Compound, Symmetry, Case, Functional, Remark, Calculated band gap [eV], lab value
Ca₆SnO₈, Fm3̄m, -, hybrid DFT (HSE06), -, 4.9, -
MgBeCd4Se2Te4, C2, -1% uniaxial strain along [010], BEEF-vdW, -, 0.9, -
RhAsSe, Pca2₁, -, DFT (LDA), -, 0.8, -
BiSbS₂Br₂, P1̄, -, DFT (LDA), -, 1.2, -
VReTe₄, Cm, pressure: 4 GPa, DFT (LDA), -, 0.0, -
cubic perovskite CsCaCl3, Pm-3m, on the r2SCAN+rVV10 structure, DD-RSH-CAM with spin-orbit coupling, -, 8.9, -
BaAgP, P6̄m2, uniaxially strained by -3% along [0001], DFT (LDA), -, 0.0, -
MnGa2SbO8, Cmmm, at 20 GPa, DFT (r2SCAN), -, 0.0, -
Sr₃(BO₃)₂, C2/m, -, hybrid DFT (HSE06), -, 5.1, -
KAuZrS₃, P2₁/m, -, hybrid DFT (HSE06), -, 0.5, -
LaY₅Sb₆, C2/m, -, hybrid DFT (HSE06), -, 0.0, -
SnHfSe₃, P2₁/m, -, hybrid DFT (HSE06), -, 0.3, -
BaMo₆Te₆, P6̄, -, hybrid DFT (HSE06), -, 0.0, -
Al4PAsSb2, R3m, -, hybrid DFT (HSE06), -, 1.2, -
CaO₂, C2/c, -, hybrid DFT (HSE06), -, 5.3, -
rock-salt MgSe, -, uniaxially strained by +3.6% along [001], r2SCAN+D3(BJ), -, 2.3, "unstrained MgSe (zinc blende, F-43m): band gap 4.05 eV (300 K)"
ScMg₂CBi, P4/mmm, -, hybrid DFT (HSE06), -, 0.0, -
ordered Nb₀.₅Ta₁.₅Ru, Amm2, -, DFT (r2SCAN), -, 0.0, -
Ti₄CoNiAl₅, Pm, -, MS-PBEl, -, 0.0, -
NpV₂O₆, C2/m, -, hybrid DFT (HSE06), -, 2.4, -
Ba₅(AsO₄)₃Cl, P6₃/m, -, hybrid DFT (HSE06), -, 6.2, -
YPd₅Se, P4/mmm, uniaxially strained by +3% along [001], hybrid DFT (HSE06), -, 0.0, -
W₂Pt₂AlCu, P2₁/m, -3% biaxial strain parallel to (001), DFT (r2SCAN), -, 0.0, -
Sm₂SeCl₄, C2/c, -, hybrid DFT (HSE06), 4f levels left out, 4.1, -
RbK2ZnF6, P21/c, -, hybrid DFT (HSE06), -, 1.1, -
Y₂AlCrO₆, P2₁/c, -, r2SCAN+U, -, 3.6, -
Mg30SnVO32, P4/mmm, -, hybrid DFT (HSE06), -, 3.0, -
RbVBr₆, F4̄3m, uniaxially strained by +4.5% along [001], mTASK, -, 0.9, -
Ba₂ZrO₃(TeO₃), Cm, -, hybrid DFT (HSE06), -, 3.0, -
YNb₂O₆, C2/m, -, hybrid DFT (HSE06), -, 0.0, -
SrHgO₂, R3̄m, -, hybrid DFT (HSE06), -, 4.0, -
NiPaF₆, Fm3̄m, -, hybrid DFT (HSE06), -, 3.3, -